Computed values

When Mg2Pd8Al (space group C2/m, monoclinic) is calculated with r²SCAN, the convex hull distance ΔE_hull is 37 meV per atom, the energy of cohesion is 4.16 eV/atom, the electronic density of states at the Fermi level N(EF) is 0.30 per eV per atom, the unrenormalised electronic heat capacity coefficient is 7.8 mJ/(mol K²) and the crystallographic density Dx is 9.31 g/cm3.

When InTiSe2 (space group R-3m, rhombohedral) is calculated with r²SCAN, the convex hull distance ΔE_hull is 47 meV per atom, the energy of cohesion is 4.01 eV/atom, the electronic density of states at the Fermi level N(EF) is 0.56 per eV per atom, the unrenormalised electronic heat capacity coefficient is 5.28 mJ/(mol K²) and the crystallographic density Dx is 5.42 g/cm3.

When CsV2Br6 (space group C2/m, monoclinic) is calculated with r2SCAN+U+rVV10, the convex hull distance ΔE_hull is 59 meV per atom, the electronic density of states at the Fermi level N(EF) is 0.41 per eV per atom, the unrenormalised electronic heat capacity coefficient is 8.73 mJ/(mol K²) and the crystallographic density Dx is 3.78 g/cm3.

When CrCo2ZnC (space group P4/mmm, tetragonal) is calculated with r²SCAN, the convex hull distance ΔE_hull is 111 meV per atom, the energy of cohesion is 4.33 eV/atom, the electronic density of states at the Fermi level N(EF) is 0.69 per eV per atom, the unrenormalised electronic heat capacity coefficient is 8.10 mJ/(mol K²) and the crystallographic density Dx is 7.52 g/cm3.